Formula & Space group & Theory & Result \\
\hline
ordered In$_{0.5}$Al$_{0.5}$P$_{0.75}$As$_{0.25}$ & P3m1, trigonal & PBEsol & unit cell volume (8 atoms) 187.6 Å³ \\
Fe3Co4Si & Cmmm & r2SCAN & unit cell volume (Z = 2) 179.5 Å³; volume per atom 11.22 Å³ \\
titanium(IV) sulfide (TiS$_2$) & P2$_1$/c, monoclinic & r2SCANh & unit cell volume 213.7 Å³; number of formula units Z 4 \\
BaAuAgSn$_2$ & F222, orthorhombic & HSE06 & unit cell volume 536.8 Å³; number of formula units Z 4 \\